Formula & Symmetry & Theory & Remark & Result \\
\hline
FeB-type LaSi & Pnma & LDA & - & magnetic moment 0.00 μB/formula unit \\
Tl$_{2}$PdF$_{4}$ & P4/mmm & r²SCAN+rVV10 & - & net moment per formula unit 0.00 μB \\
Zr$_{5}$Se$_{4}$ & I4/m & r2SCAN & - & magnetic moment 0.00 μB/formula unit \\
VTe$_{5}$ & Cmcm & r²SCAN+rVV10 & other calculations of this phase find no net moment & total magnetic moment 1.02 μB/formula unit \\
Ti$_{7}$In$_{2}$B$_{12}$ & P$\bar{6}$m2 & PBEsol & - & net magnetic moment 0.00 μB per formula unit \\
BaUO$_{4}$ & R$\bar{3}$m & r²SCAN+rVV10 & - & total magnetic moment 0.00 μB/formula unit \\
Na$_{2}$CuAs & Cmcm & HSE06 & - & total magnetic moment per formula unit 0.00 μB \\
ErPtSi & Pnma & r2SCAN & 4f moments left out & total magnetic moment per formula unit 0.00 μ_B \\
FeCo$_{2}$PtN & P4/mmm & HSE12s & - & magnetic moment 7.60 μB/formula unit \\
Cu$_{3}$Ta$_{7}$O$_{19}$ & P6$_{3}$/m & r2SCAN & - & net magnetic moment 0.00 μB/formula unit \\
Sc$_{2}$MgSi$_{2}$ & P4/mbm & r2SCAN & - & magnetic moment 0.00 μB per formula unit \\
CoPd7 & Fm-3m & PBEsol+SOC & doubtful & magnetic moment per formula unit 4.49 μB \\
B$_{4}$O$_{5}$S & P2$_{1}$/m & r²SCAN+rVV10 & - & total spin moment 0.00 μB/formula unit \\
KLaHg$_{2}$O$_{4}$ & C2/m & r2SCAN & - & magnetic moment 0.00 μB per formula unit \\
Ti$_{5}$Co & P4/mmm & LDA (VWN) & - & total magnetic moment per formula unit 0.00 μ_B \\
Ni3Cu & P-6m2 & PBEsol & other calculations of this phase find no net moment & total spin moment per formula unit 1.55 μB \\
LiMg$_{10}$O$_{9}$(OH)F$_{2}$ & R$\bar{3}$m & r²SCAN+rVV10 & - & net moment 0.00 μB/formula unit \\
ScTiTaO$_{6}$ & C2/m & PBEsol & - & magnetic moment 0.00 μB per formula unit \\
ilmenite CoTiO$_{3}$ & - & revTPSS & other calculations of this phase find no net moment & magnetic moment per formula unit 3.00 μB \\
Cs$_{2}$MoOF$_{5}$ & I4mm & r2SCAN & another spin order may be lower & net moment per formula unit 1.00 μB \\
MnFe$_{2}$Ni$_{9}$ & P4/mmm & PBE & - & net moment per formula unit 14.24 μB \\
Cs4Np3O10 & I4/mmm & r2SCAN & - & total spin moment 5.00 μB/formula unit \\
PdZn$_{15}$Sn$_{16}$Sb$_{16}$P$_{16}$ & P1 & r²SCAN+rVV10 & - & magnetic moment 0.00 μB/formula unit \\
YbTa$_{2}$O$_{6}$ & Pnma & r2SCAN & - & magnetic moment 0.00 μB per formula unit \\